Computed values

Cs2Sb4O11 (space group C2/m) by HSE06 -> calculated bandgap energy 3.80 eV
K4CeY3Se8 (space group R-3m, #166) by r²SCAN+rVV10 -> calculated bandgap energy 0.85 eV
Fm-3m KBr(100) on Fm-3m Mg2Sn(110) by r²SCAN+rVV10 with HSE06 band edges -> hole barrier from KBr into Mg2Sn -4.74 eV, electron barrier from Mg2Sn into KBr 0.731 eV
Nb2Ga3 (space group P4/m, #83) by r²SCAN -> nearest-neighbour spacing d(Ga–Ga) 2.60 angstrom, distance between the nearest niobium and gallium atoms 2.64 angstrom
CaCu3Rh4O12 (space group Im-3, #204), point defect Va_O⁰, O-rich by r²SCAN (remark: Another defect let the crystal relax to a form that is 3 meV per atom lower, so the crystal may be unstable, though in a metal so small a gain may come from the sampling of k-points) -> defect formation energy (no ionic relaxation) 3.19 eV, total magnetic moment change ΔM -0.2 μ_B
CdIn2SiAs4 (space group I-42m, #121) by r²SCAN and r²SCAN+rVV10 -> highest polar LO phonon frequency 385 1/cm
Ag2AuF6 (space group P21/c, #14) by r²SCAN -> relative change in magnetic moment per unit volumetric strain, (dM/M)/(dV/V) 0.00, hydrostatic bulk modulus 22.1 GPa
WMo3 (space group Immm, #71) by r²SCAN (remark: metallic, and in good metals electrons carry most of the heat) -> Wiedemann–Franz electronic thermal conductivity at 300 K 130 W m-1 K-1, K/μ 2.10, longitudinal wave velocity 6.11 km s⁻¹, v_t 3.30 km s⁻¹, Debye sound velocity v_D 3.68 km s⁻¹, Θ_D 437 K, minimum lattice thermal conductivity 1.1 W m-1 K-1
LaZn5Ga7 (space group Imm2, #44) by r²SCAN -> EFG V_zz (La) 1.12 ×10²¹ V/m², η_Q(La) 0.21, La quadrupolar coupling constant C_Q (absolute value) 5.56 MHz, position of the highest-frequency peak in the lanthanum NQR spectrum 1.19 MHz
CuAlGeTe4 (space group I-4) by r²SCAN + spin-orbit coupling (remark: The undoped crystal's own electrons and holes change the coefficient by 10 μV/K or more up to 10¹⁸ per cm³ at 300 K, up to 10¹⁹ at 600 K and up to 10²⁰ at 900 K, and the second set's often at heavier doping and lower temperature too. Those values hang on the gap, and on giving electrons and holes the same relaxation time. r2SCAN usually makes a gap too narrow. HSE06 gives these bands a gap of 0.56 eV) -> intrinsic Seebeck coefficient at 300 K with DOS scattering 102 μV K⁻¹, intrinsic Seebeck coefficient at 600 K with DOS scattering -31 μV K⁻¹, intrinsic Seebeck coefficient at 900 K with DOS scattering -52 μV K⁻¹
Cs2CeV3F12 (space group R-3m, #166) by HSE06 -> max. abs. magnetic moment per V atom (within atomic spheres) 2.02 μ_B, max. abs. magnetic moment per Ce atom (within atomic spheres) 0.94 μ_B
C20H36I2N4NiO2 (space group P-1, #2) by r²SCAN+rVV10 -> K/μ 2.07, longitudinal wave velocity 3.20 km s⁻¹, v_t 1.73 km s⁻¹, Debye sound velocity v_D 1.93 km s⁻¹, Θ_D 274 K, minimum lattice thermal conductivity 0.84 W m-1 K-1